First-principles data

formula, symmetry, functional, splitting between the top valence band and the next same-spin band [eV]
InMnYS3, "Cmcm, no. 63", r2SCAN meta-GGA, 0.26
Cu2LaBa2TlO7, "Pmm2, no. 25", r2SCAN meta-GGA, 0.00
UBi3Rb3S8, "R-3m, no. 166", r2SCAN+rVV10, 0.01
VI2Br, "Amm2, no. 38", r2SCAN+U+rVV10, 0.00
Hg2F5, "P-1, no. 2", r2SCAN meta-GGA, 0.01
RuBaO3, "P3m1, no. 156", r2SCAN meta-GGA, 0.03
MnB2I8, C2/m, r2SCAN+U+rVV10, 0.18
C5H18CeClO10, P-1, r2SCAN+rVV10, 0.01
MoTa2O6, "P42/mnm, no. 136", r2SCAN+U, 0.94
NpLi3S4, "P2/c, no. 13", r2SCAN meta-GGA, 0.23
ReBr2Cl2, "C2/m, no. 12", r2SCAN+rVV10, 0.00
YGdO2Cl2, "P4mm, no. 99", r2SCAN meta-GGA, 0.00